{"compound": "orthorhombic As1 Ca2 Mn4 N2 P1", "space_group": "Amm2", "method": "PET-OMat-S (machine-learned potential)", "remark": "not the ground state", "formation energy per atom [eV per atom]": -0.76}
{"compound": "orthorhombic ZrGeO4 (zirconium germanate)", "space_group": "C2221", "method": "GGA-PBEsol", "formation energy per atom [eV per atom]": -2.47}
{"compound": "tetragonal As10 Co9 Cs5 Zn1", "space_group": "I-4", "method": "r²SCAN", "formation energy per atom [eV per atom]": -0.35}
{"compound": "AlPSSe3", "space_group": "P1", "method": "HSE", "remark": "doubtful: it includes the strain energy of another functional's geometry", "formation energy per atom [eV per atom]": -0.51}
{"compound": "Fe4CoGa", "space_group": "P4/mmm", "method": "r²SCAN", "formation energy per atom [eV per atom]": -0.08}
{"compound": "orthorhombic In1 Pt1 Si1", "space_group": "Pnma", "method": "MS2", "remark": "doubtful: it includes the strain energy of another functional's geometry", "formation energy per atom [eV per atom]": -0.23}
{"compound": "rhombohedral Ga1 In1 Te3", "space_group": "R3m", "method": "BEEF-vdW", "formation energy per atom [eV per atom]": -0.19}
{"compound": "tetragonal Cu1 Rh1 Sc1 Si2", "space_group": "I-4m2", "method": "r²SCAN", "formation energy per atom [eV per atom]": -0.77}